[r²SCAN] LiOsF6 (space group R-3), 189Os Mössbauer spectrum: Os isomer shift relative to a ¹⁸⁹Ir source = 0.25 mm/s
[r²SCAN] Na3OsN2 (space group P21/c), Os-189 Mossbauer data: Os isomer shift relative to a ¹⁸⁹Ir source = -2.43 mm/s
[r²SCAN] Ta5Tc4Os (space group P4/mmm), 189Os Mössbauer spectrum: Os isomer shift relative to a ¹⁸⁹Ir source = -0.72 mm/s
[r2SCAN+rVV10] BaOs2O8 (space group C2/m), Os-189 Mossbauer data: Os isomer shift relative to a ¹⁸⁹Ir source = -2.74 mm/s